Computed values

Within DFT-r2SCAN, CuZrF6 (copper(II) hexafluorozirconate) [P-1] is found to have an elastic constant (C45) of -3.7 GPa, an elastic constant (C46) of 0.4 GPa and an elastic constant (C56) of 11.0 GPa.
Within DFT-r2SCAN, yttrium zirconium oxide (Y2ZrO5) [Pnma] is found to have a density of 6.15 g/cm³, an energy above competing phases of 30 meV/atom and a cohesive energy of 7.34 eV/atom.